DFT results

Within r2SCAN, Ba2IrO4 (barium iridium oxide) (space group I4_1/acd, tetragonal) is found to have a barium phonon band centre of 108 cm-1, an iridium phonon band centre of 176 cm-1 and an oxygen phonon band centre of 343 cm-1. Within r2SCAN, Nb4Ni2N (niobium nickel nitride) (space group Fd-3m, cubic) is found to have a niobium phonon band centre of 190 cm-1, a nickel phonon band centre of 192 cm-1 and a nitrogen phonon band centre of 545 cm-1. Within r2SCAN, Sr2LaTaN4 (strontium lanthanum tantalum nitride) (space group Pmn2_1, orthorhombic) is found to have a strontium phonon band centre of 144 cm-1, a lanthanum phonon band centre of 126 cm-1, a tantalum phonon band centre of 178 cm-1 and a nitrogen phonon band centre of 450 cm-1. Within r2SCAN, BaPtGe3 (barium platinum germanide) (space group I4mm, tetragonal) is found to have a barium phonon band centre of 100 cm-1, a platinum phonon band centre of 101 cm-1 and a germanium phonon band centre of 145 cm-1. InAlO3 (indium aluminum oxide) (space group R-3, rhombohedral) was studied in r2SCAN, where its indium phonon band centre equals 180 cm-1, its aluminum phonon band centre equals 403 cm-1 and its oxygen phonon band centre equals 479 cm-1. Ba2Zn(BO3)2 (space group R-3m) was studied in r2SCAN, where its barium phonon band centre equals 109 cm-1, its zinc phonon band centre equals 156 cm-1, its boron phonon band centre equals 879 cm-1 and its oxygen phonon band centre equals 445 cm-1. Within r2SCAN, Na2SrV4O12 (sodium strontium vanadium oxide) (space group P4/nbm, tetragonal) is found to have a sodium phonon band centre of 160 cm-1, a strontium phonon band centre of 138 cm-1, a vanadium phonon band centre of 403 cm-1 and an oxygen phonon band centre of 430 cm-1. Within r2SCAN+rVV10, CdAs2 (cadmium arsenide) (space group P4_12_12, tetragonal) is found to have a cadmium phonon band centre of 100 cm-1 and an arsenic phonon band centre of 174 cm-1. InSbSe (space group Pm, monoclinic) was studied in r2SCAN+rVV10, where its indium phonon band centre equals 119 cm-1, its antimony phonon band centre equals 108 cm-1 and its selenium phonon band centre equals 141 cm-1. Within r2SCAN+U, AgMgNiF6 (silver magnesium nickel fluoride) (space group C2/c, monoclinic) is found to have a silver phonon band centre of 144 cm-1, a magnesium phonon band centre of 341 cm-1, a nickel phonon band centre of 242 cm-1 and a fluorine phonon band centre of 292 cm-1. Within r2SCAN, monoclinic Ba2TiO4 is found to have a barium phonon band centre of 98 cm-1, a titanium phonon band centre of 388 cm-1 and an oxygen phonon band centre of 355 cm-1. Within r2SCAN, CaZr2TeO8 (space group Cmmm, orthorhombic) is found to have a calcium phonon band centre of 252 cm-1, a zirconium phonon band centre of 217 cm-1, a tellurium phonon band centre of 260 cm-1 and an oxygen phonon band centre of 440 cm-1.